First-principles data

Calculations on F_O in post-aragonite barium carbonate (Wyckoff site 4e at 0.25, 0.55, 0.63, growth conditions giving the lowest defect formation energy) with r2SCAN with HSE06 band edges (remark: further charges may be stable) yield a formation energy with Fermi level at valence band top (charge +1) of -0.92 eV, a formation energy with Fermi level at valence band top (charge 0) of 2.57 eV and a formation energy with Fermi level at valence band top (charge -1) of 6.24 eV.